First-principles data

compound; symmetry; case; theory; remark; result
a-In2O3/4H-SiC gate stack; -; -; r²SCAN; a learned potential made the glass; "gate dielectric density 6.756 g/cm^3; ε_inf (insulator) 4.664"
AgZnGa5; C2/c; -; r²SCAN; -; Fermi-level density of states 0.32 per eV per atom
Cs2HF; R-3m; -; r2SCAN+rVV10 shifted to the HSE06 gap; -; "direct absorption onset at α = 1 μm⁻¹ 4.58 eV; computed absorption edge offset above E_g 0.21 eV; direct absorption onset at α = 10 μm⁻¹ 4.74 eV; direct absorption coefficient at 589 nm 0.00 per μm; ideal solar conversion efficiency of a 0.5 micron thick PV cell without phonon-assisted absorption 0.0 %"
Ba2MnThSe5; Cmc21; -; r2SCAN+rVV10; -; computed band gap E_g 1.43 eV
LuTaN2O; Pmc21; -; PET-OMat-S (machine-learned potential); -; lowest q = 0 optical phonon frequency ν_opt (minus sign if imaginary) 70.29 cm^-1
1L MoTe2 supported on Ti (0001); -; -; r2SCAN+rVV10 with HSE06 band edges; this method failed a lab check: a barrier's change between two contacts, against spectra; "barrier height Φ_Bn 0.641 eV; barrier height Φ_Bp 0.735 eV"
Al7O3(PO4)5; P1; -; r²SCAN; -; bulk modulus B_0 32 GPa
Mn2O3F; Amm2; -; HSE06; -; computed direct band gap 0.33 eV
C13H12N2O; P-1; -; r2SCAN+rVV10; -; "mean Bader charge on carbon atoms 0.21 e; mean Bader charge on hydrogen atoms 0.10 e; mean Bader charge on oxygen atoms -1.22 e; mean Bader charge on nitrogen atoms -1.32 e"
C12H8FeN10; C2/m; -; r2SCAN+SOC; -; intrinsic electrical conductivity divided by the relaxation time at 900 K 0.00064 ×10¹⁸ per Ω m s
Rb2TaBr4F2; C2/m; -; r2SCAN+rVV10; -; "number of electrons in occupied 4p states per Rb atom 6.0; centre of gravity of the occupied Rb 4p states with respect to the top of the valence band -11.26 eV; number of electrons in occupied 5d states per Ta atom 2.9; centre of gravity of the occupied Ta 5d states with respect to the top of the valence band -4.25 eV; number of electrons in occupied 4p states per Br atom 5.5; centre of gravity of the occupied Br 4p states with respect to the top of the valence band -3.49 eV"
Co3Ni2Pd2Cu5; P4/nmm; -; r²SCAN; -; formation enthalpy -0.04 eV atom⁻¹
Y2GeO5; Pnma; -; HSE06; -; computed band gap E_g 5.41 eV
Ti3MoIr; Cmcm; 193Ir Mössbauer spectrum; r²SCAN; -; isomeric shift of iridium referred to Ir metal 1.72 mm/s
Hf2PtAu; P21/m; -; r²SCAN; -; bulk modulus B_0 173 GPa
Pd7GaAs2Te2; I4/mmm; -; r²SCAN; -; "spectral width of the hyperbolic regime 0.30 eV; average interband contribution to Im(ε) in the 800–2500 nm range 42"